Crystal  Space group  Functional  Remark  Result
YPt2CuAl intermetallic  I-4m2, #119  r2SCAN meta-GGA  -  Y 4d projected DOS at the Fermi level (states/eV per Y atom) 0.49; Pt 5d projected DOS at the Fermi level (states/eV per Pt atom) 0.19; Cu 3d projected DOS at the Fermi level (states/eV per Cu atom) 0.13; Al 3p projected DOS at the Fermi level (states/eV per Al atom) 0.42
HgBe3S3Se  P3m1, #156  BLYP+U  -  bulk modulus B 65 GPa
Y2Au5Zn5  Pmmm  r2SCAN meta-GGA  metallic, and in good metals electrons carry most of the heat  ratio of bulk modulus to shear modulus 2.76; longitudinal speed of sound 3.90 km/s; transverse speed of sound 1.93 km/s; Debye-averaged speed of sound 2.16 km/s; Θ_D 244 K; minimum lattice thermal conductivity 0.62 W/(m·K)
Ag2BeGeS4  I-42m, #121  r2SCAN meta-GGA  -  frequency of the lowest Γ-point optical mode (negative values denote imaginary frequencies) 48.83 cm^-1